Compound & Symmetry & Functional & Cell volume (6 atoms) [Å³] \\
\hline
Ba1 Mg1 Pb1 & P4/nmm, tetragonal & r²SCAN & 205.1 \\